1. NbReS2Se2 in P3m1, No. 156: rev-vdW-DF2 cell volume (Z = 1) 117.7 Å³
2. ScWFe4 in F-43m: r²SCAN cell volume (24 atoms) 324.7 Å³
3. Hf4Ni7Ge6 in Im-3m, No. 229: GGA-PBE unit cell volume (Z = 2) 495.5 Å³
4. BeZn3S4 in I-42m, No. 121: GGA-PBEsol unit cell volume 284.9 Å³, number of formula units Z 2